When holes in Cd4TeSe3 in Pmm2 is calculated with HSE06+SOC, the thermopower at 600 K for a doping level of 1e+18 cm⁻³ is 565 μV/K, the thermopower at 600 K for a doping level of 1e+19 cm⁻³ is 370 μV/K, the thermopower at 600 K for a doping level of 1e+20 cm⁻³ is 189 μV/K and the thermopower at 600 K for a doping level of 1e+21 cm⁻³ is 56 μV/K.